1. copper germanide Cu7Ge in Fm-3m: r2SCAN meta-GGA intrinsic resistivity at 300 K 6 micro-ohm cm
2. Zn2SbTe in Amm2: DFT (PBEsol) intrinsic resistivity at 300 K 28 micro-ohm cm